| Compound | Space group | Method | Result |
|---|---|---|---|
| KNaAs2H4 | C2 | r2SCAN+rVV10 | volume of the unit cell 289.6 Å³; number of formula units Z 2 |
| CoCu2Sn | P4mm | DFT (PBEsol) | volume of the unit cell (Z = 1) 53.76 Å³; volume per atom 13.44 Å³ |
| LiSm(CO<sub>3</sub>)<sub>2</sub> | R-3 | r2SCAN meta-GGA | volume of the unit cell (hexagonal axes) 327.9 Å³; number of atoms in the cell 30 |
| Ga<sub>2</sub>Al<sub>3</sub>O<sub>8</sub> | C2/m | r2SCAN meta-GGA | volume of the unit cell (26 atoms) 252.6 Å³ |
| Fe2Os | P-3m1 | r2SCAN meta-GGA | volume of the unit cell (Z = 2) 75.90 Å³; volume per atom 12.65 Å³ |
| Mg<sub>2</sub>Cd<sub>4</sub>S<sub>3</sub>Te<sub>3</sub> | P3m1 | PET-OMat-S (machine-learned potential) | volume of the unit cell 360.3 Å³; number of atoms in the cell 12 |
| Hf3Bi2Sb | Cmcm | r2SCAN meta-GGA | volume of the unit cell 576.0 Å³; number of formula units Z 4 |
| YPd<sub>3</sub>Be<sub>2</sub> | P6/mmm | r2SCAN meta-GGA | volume of the unit cell (Z = 1) 89.10 Å³ |
| Zr<sub>4</sub>Ru | R-3m | DFT (PBEsol) | volume of the unit cell (hexagonal axes) 296.4 Å³; number of formula units Z 3 |
| Sr<sub>2</sub>TaNbN<sub>2</sub>O<sub>4</sub> | P4cc | r2SCAN meta-GGA | volume of the unit cell 266.7 Å³; number of atoms in the cell 20 |
| CsRbNaF3 | P21/m | r2SCAN meta-GGA | volume of the unit cell 242.8 Å³; number of atoms in the cell 12 |
| NbCo<sub>4</sub>Al<sub>3</sub> | P4/mmm | HSE06 hybrid DFT | volume of the unit cell (8 atoms) 93.84 Å³; volume per atom 11.73 Å³ |
| Ti<sub>6</sub>SiC<sub>4</sub> | Cmcm | r2SCAN meta-GGA | volume of the unit cell (44 atoms) 518.3 Å³ |
| LaFeAl<sub>4</sub> | Pmma | r2SCAN meta-GGA | volume of the unit cell (12 atoms) 222.1 Å³ |
| LaCuAs | P6<sub>3</sub>/mmc | DFT (PBE) | volume of the unit cell 130.1 Å³; number of atoms in the cell 6 |
| Ge<sub>13</sub>C<sub>3</sub> | Cm | DFT (PBE) | volume of the unit cell 618.0 Å³; number of formula units Z 2; volume per atom 19.31 Å³ |